BaAg4Te3 (space group Cmcm)
functional: HSEsol
average volume per atom: 27 Å3/atom

InGa2 (space group P63/mmc)
functional: r2SCAN
average volume per atom: 21 Å3/atom

Sn6SSe3Te2 (space group P3m1)
functional: PET-OMAD-S (machine-learned potential)
average volume per atom: 27 Å3/atom

BaHgCd2GeS6 (space group Cc)
functional: HSE06
average volume per atom: 27 Å3/atom

ZnGa2Br8 (space group C2/m)
functional: r2SCAN+rVV10
average volume per atom: 30 Å3/atom

Bi2AuSe2 (space group P21/m)
functional: r2SCAN+rVV10
average volume per atom: 28 Å3/atom

Li2MgSnSe4 (space group P2/m)
functional: r2SCAN
average volume per atom: 21 Å3/atom

KHgBrF2 (space group P21/m)
functional: r2SCAN+rVV10
average volume per atom: 23 Å3/atom

PtTiCl6 (space group Fdd2)
functional: r2SCAN+U
average volume per atom: 29 Å3/atom

ZrPd5Au2 (space group Pbam)
functional: r2SCAN
average volume per atom: 16 Å3/atom

Mg2Nb3W5 (space group P4/nmm)
functional: r2SCAN
average volume per atom: 18 Å3/atom

Hf7S12 (space group P-1)
functional: r2SCAN
average volume per atom: 21 Å3/atom

Mo4RhB4 (space group P-4m2)
functional: r2SCAN
average volume per atom: 11 Å3/atom

CoPt2 (space group I4/mmm)
functional: r2SCAN
average volume per atom: 14 Å3/atom

FeCo2Ni2Pt (space group Amm2), 1/1 superlattice
functional: PBEsol
average volume per atom: 11 Å3/atom

MnCdSe2 (space group R-3m)
functional: PBEsol
average volume per atom: 21 Å3/atom